{"formula": "SrCuScTe₃", "sg": "P2₁/m", "xc": "HSE06", "computed VBM–CBM gap [eV]": 0.84}
{"formula": "Sr₇Ga₁₆PoTe₁₆Se₁₆", "sg": "P1", "xc": "HSEsol", "computed VBM–CBM gap [eV]": 1.88}
{"formula": "BaTm₂O₄", "sg": "Pnma", "xc": "HSE06", "remark": "4f levels left out", "computed VBM–CBM gap [eV]": 4.81}
{"formula": "C10H14CdN4O4", "sg": "P-1", "xc": "HSE06", "computed VBM–CBM gap [eV]": 5.99}
{"formula": "Sr₂Ge", "sg": "P6₃/mmc", "xc": "HSE06", "computed VBM–CBM gap [eV]": 0.00}
{"formula": "ordered HgS₀.₂₅Se₀.₇₅", "sg": "R3m", "case": "on the lattice of Cd4SSe3", "xc": "HSE06", "computed VBM–CBM gap [eV]": 0.00}
{"formula": "La₂UO₆", "sg": "Cc", "xc": "HSE06", "computed VBM–CBM gap [eV]": 3.58}
{"formula": "potassium Kurrol's salt (KPO3)", "sg": "P21/c", "xc": "HSE06", "computed VBM–CBM gap [eV]": 7.01}
{"formula": "C₁₄H₂₂O₄", "sg": "P1̄", "xc": "r2SCAN+rVV10", "computed VBM–CBM gap [eV]": 3.31}
{"formula": "Sr₂ScAuO₆", "sg": "Fm3̄m", "xc": "Hartree-Fock", "computed VBM–CBM gap [eV]": 11.87}
{"formula": "ScTa₂N", "sg": "I4/mmm", "xc": "r2SCAN", "computed VBM–CBM gap [eV]": 0.00}
{"formula": "BaPt₂As", "sg": "I4̄2d", "case": "at 0.5 GPa", "xc": "HSE06", "computed VBM–CBM gap [eV]": 0.00}
{"formula": "LiMnGaF₆", "sg": "P3̄1c", "xc": "r2SCAN+U", "computed VBM–CBM gap [eV]": 4.44}
{"formula": "ZrFeAl₄", "sg": "Pmma", "xc": "r2SCAN", "computed VBM–CBM gap [eV]": 0.00}
{"formula": "ordered ScAs₀.₂₅P₀.₇₅", "sg": "Cmmm", "xc": "r2SCAN", "computed VBM–CBM gap [eV]": 0.00}
{"formula": "LaZrNbO6", "sg": "P-31c", "case": "on the lattice of LaTiNbO6", "xc": "PBEsol", "computed VBM–CBM gap [eV]": 3.70}